DFT results

Crystal	Space group	Theory	Result
PdAu2Sn4	R-3m, No. 166	r2SCAN+SOC	volume of the unit cell (hexagonal axes) 480.0 Å³; number of formula units Z 3
K2CdSiTe4	I-42m, No. 121	hybrid DFT (HSE06)	volume of the unit cell 544.3 Å³; number of formula units Z 2
Hg2TeS	P4/mmm, No. 123	DFT-PBEsol	volume of the unit cell 96.06 Å³; number of formula units Z 1
MgCd4Te5	I-4	r2SCAN+rVV10	volume of the unit cell (20 atoms) 686.6 Å³
SrIr2In5	Immm	DFT (r2SCAN)	volume of the unit cell 374.9 Å³; number of atoms in the cell 16
Sb4SeS2Te3	Cm, No. 8	SevenNet-l3i5 (machine-learned potential)	volume of the unit cell (20 atoms) 632.4 Å³
Pb3SnHg2Te6	P3m1, No. 156	PET-OMat-S (machine-learned potential)	volume of the unit cell (Z = 1) 394.0 Å³
MgCd5As4	Pbca, No. 61	r2SCAN+rVV10	volume of the unit cell (80 atoms) 2007 Å³; volume per atom 25.09 Å³
AlNbO4	Cmmm, No. 65	DFT (r2SCAN)	volume of the unit cell (12 atoms) 125.7 Å³
LaScAs2	P4/mmm, No. 123	PET-OMAD-S (machine-learned potential)	volume of the unit cell (Z = 1) 99.73 Å³
rock-salt ZrN	-	vdW-DF	volume of the unit cell 100.2 Å³; number of formula units Z 4
Zn8FeGa3O9N3	P1, No. 1	DFT (r2SCAN)	volume of the unit cell 283.0 Å³; number of formula units Z 1